DFT results

We ran PBE on LaCuOTe (P4/nmm) and found that its cell volume is 165.5 Å³ and its number of atoms in the cell is 8. When Th2NAsO (P2/m) is calculated with r²SCAN+rVV10, the cell volume is 197.7 Å³, the number of formula units Z is 2 and the volume per atom is 19.77 Å³. When Nd2Pt2O7 (Fd-3m) is calculated with r²SCAN, the cell volume (Z = 8) is 1133 Å³ and the volume per atom is 12.88 Å³. When C15H7Cl2N4O2 (P21/c) is calculated with PET-MAD-S 1.6+D3(BJ) (machine-learned potential), the cell volume is 1418 Å³ and the number of formula units Z is 4.